Computed values

RbTl2WCl8 (space group P2/m) | r2SCAN+U+rVV10 | hole mass along an axis tilted 3° from [101] 0.68 mₑ | hole effective mass along b 0.93 mₑ | hole mass along an axis tilted 16° from [10−1] 16 mₑ
C10H14O2 (space group No. 14) | r2SCAN+rVV10 | m_h at 13° to the (001) plane normal 2.7 mₑ | hole effective mass along b 44 mₑ
RbPF6 (space group R-3m) | r2SCAN | effective hole mass parallel to the ab plane 10 mₑ | m_h* (∥ c) 7.0 mₑ
Sr2ZnBiP (space group P21/m) | r2SCAN+rVV10 | hole effective mass along b 0.060 mₑ | hole eff. mass (6° from c) 0.65 mₑ | m* of holes at 6° from the normal to (100) 0.84 mₑ
AuI4O12Rb (space group No. 5) | r2SCAN | m* of holes at 8° from the normal to (100) 9.7 mₑ | hole eff. mass (8° from c) 13 mₑ | hole effective mass along b 16 mₑ
ZnMn11O16 (space group C222) | r2SCAN+U | hole effective mass along b 1.7 mₑ | m_h* (∥ c) 5.0 mₑ | m_h* along a 16 mₑ
C8H7N3O3S (space group No. 2) | r2SCAN+rVV10 | hole mass along an axis tilted 4° from [10−1] 2.9 mₑ | m* of holes at 22° from the normal to (100) 6.2 mₑ
BiCaLaO6Sr (space group No. 118) | r2SCAN | effective hole mass parallel to the ab plane 3.7 mₑ | m_h* (∥ c) 7.9 mₑ
Br2Ga2I2Pb (space group No. 12) | r2SCAN+rVV10 | hole eff. mass (3° from c) 0.63 mₑ | hole effective mass along b 0.87 mₑ | m* of holes at 3° from the normal to (100) 1.5 mₑ
RbLiMgSe2 (space group C2/m) | r2SCAN+rVV10 | hole effective mass along b 0.73 mₑ | m_h* along [10−1] 6.9 mₑ | hole mass along an axis tilted 17° from [101] 9.4 mₑ
As4MnS7 (space group No. 12) | r2SCAN+rVV10 | hole effective mass along b 1.4 mₑ | hole mass along an axis tilted 14° from [10−1] 1.5 mₑ | hole mass along an axis tilted 11° from [101] 1.9 mₑ
AgCaO6Se2 (space group No. 15) | r2SCAN | m_h* (∥ c) 2.9 mₑ